Q: What does OFR2 give for MgPt₂SrTi (space group No. 119) (remark: doubtful: it includes the strain energy of another functional's geometry)?
A: The ΔHf is -0.76 eV per atom.

Q: What does rev-vdW-DF2 give for diamond-cubic Ge (space group Fd-3m)?
A: The a-axis lattice constant is 5.726 Å.
Measurements on it find a = 5.66 Å (298 K).

Task: estimate the r2SCAN+rVV10 result for the interface between gold(111) and hafnium carbide (001).
Answer: work of separation W_sep 1.91 J/m², work of adhesion (capped at twice the metal surface energy) 1.91 J/m², Young–Dupré contact angle 55.9 deg and interfacial distance 2.42 Å

Q: What does HSE06 + SOC give for mobile holes (h⁺) in B₃₆CMg₃Si₉ (space group No. 160)?
A: The Seebeck coefficient at 600 K and a carrier concentration of 1e+18 cm⁻³ is 673 μV K⁻¹, the Seebeck coefficient at 600 K and a carrier concentration of 1e+19 cm⁻³ is 475 μV K⁻¹, the Seebeck coefficient at 600 K and a carrier concentration of 1e+20 cm⁻³ is 279 μV K⁻¹ and the Seebeck coefficient at 600 K and a carrier concentration of 1e+21 cm⁻³ is 106 μV K⁻¹.

Task: estimate the r2SCAN + SOC result for BiO₆PdSb (space group No. 163) (remark: The undoped crystal's own electrons and holes change the coefficient by 10 μV/K or more up to 10¹⁸ per cm³ at 900 K, and the second set's often at heavier doping and lower temperature too. Those values hang on the gap, and on giving electrons and holes the same relaxation time. r2SCAN usually makes a gap too narrow. HSE06 gives these bands a gap of 2.10 eV).
Answer: undoped Seebeck coefficient at 900 K in the density-of-states scattering model -98 μV K⁻¹

Q: What does r2SCAN+SOC give for Ba₂PtSi (11-20) (space group No. 160) (d_slab = 4.3 Å) (remark: doubtful: it includes the strain energy of another functional's geometry)?
A: The specific surface energy is 0.54 J/m².

Task: estimate the SG4 result for Al₄As₄TeZn (space group No. 160).
Answer: ΔHf -0.33 eV per atom

Q: What does DFT (LDA) give for SSb (space group No. 164) (remark: doubtful: it relaxed to a cell whose proportions differ from the given one's by over 8%)?
A: The mean atomic volume is 24.1 Å³/atom.

Task: estimate the r2SCAN and r2SCAN+rVV10 result for MoS₆W₂ (space group No. 156) (remark: signs depend on the cell's orientation).
Answer: electronic part of the linear electro-optic coefficient r51 0.05 pm/V, electronic part of the linear electro-optic coefficient r22 0.00 pm/V, electronic part of the linear electro-optic coefficient r33 -0.01 pm/V and electronic part of the linear electro-optic coefficient r13 0.02 pm/V

Q: What does DFT-r2SCAN give for Sr2Au2Sn (space group C2/c)?
A: The imaginary dielectric function ε2 (interband only) at 3 eV is 6.2 and the imaginary dielectric function ε2 (interband only) at 5 eV is 5.4.

Task: estimate the r2SCAN with HSE06 band edges result for Zn_Sc in MgSc₂Se₄ spinel (remark: further charges may be stable).
Answer: (0/-) charge transition level above the VBM 0.39 eV and (0/-) charge transition level below the CBM 1.64 eV

Task: estimate the r2SCAN+rVV10 and r2SCAN result for Sb2TeSe2 (space group R-3m).
Answer: electron Fröhlich coupling constant 0.310, Eb (electron polaron) 5.4 meV, electron polaron mass 0.12 mₑ, dimensionless Fröhlich hole–phonon coupling constant 0.498, binding energy E_pol of a hole polaron 8.6 meV and polaron mass for holes 0.32 mₑ